DFT results

PBEsol+DMFT gives orthorhombic KCaNb2O6 in Cmmm (shear strain of +1.5% between the [010] and [001] directions) an electronic heat capacity coefficient γ of 6.26 mJ/(mol K²).

PBEsol+DMFT gives hexagonal Y6FeSn2 in P-62m an electronic heat capacity coefficient γ of 20.079 mJ/(mol K²).

PBEsol+DMFT predicts that Fe2CoB2 in P4/mbm has an electronic heat capacity coefficient γ of 55.90 mJ/(mol K²).

PBEsol+DMFT predicts that 1T-vanadium disulfide (VS2) in P-3m1 (under 4.5 GPa) has an electronic heat capacity coefficient γ of 6.594 mJ/(mol K²).

PBEsol+DMFT predicts that TaCrN in P4/nmm (on the lattice of ZrCrN) has an electronic heat capacity coefficient γ of 4.014 mJ/(mol K²).

PBEsol+DMFT gives trigonal Ta3TiN2 in P3m1 an electronic heat capacity coefficient γ of 6.030 mJ/(mol K²).

PBEsol+DMFT gives trigonal VSn2PtS8 in P-3m1 (lattice parameters set to VSn2PtSe8 values) an electronic heat capacity coefficient γ of 65.08 mJ/(mol K²).

PBEsol+DMFT gives NbMoO5 in Pmma an electronic heat capacity coefficient γ of 6.356 mJ/(mol K²).